Compound & Symmetry & Functional & Result \\
\hline
Ti$_{12}$In$_3$Al & P4/mmm, tetragonal & r2SCAN & μ$_{0M}$ 0.68 T; spin polarisation at the Fermi level 12 % \\
MnRh$_2$Ir$_5$ & I4/mmm, tetragonal & r2SCAN & μ$_{0M}$ 0.21 T; spin polarisation at the Fermi level 14 % \\
Yb$_3$Cu$_2$O$_4$Br$_2$ & I4/mmm, tetragonal & r2SCAN+rVV10 & μ$_{0M}$ 0.064 T; spin polarisation at the Fermi level -92 % \\
RbAgNbBr$_6$ & P-31c, trigonal & r2SCAN+rVV10 & μ$_{0M}$ 0.038 T \\
Cs2PdAuO4 & Amm2 & r2SCAN & μ$_{0M}$ 0.060 T \\
Ni$_2$SeS & I-42d, tetragonal & r2SCAN & μ$_{0M}$ 0.094 T; spin polarisation at the Fermi level -5 % \\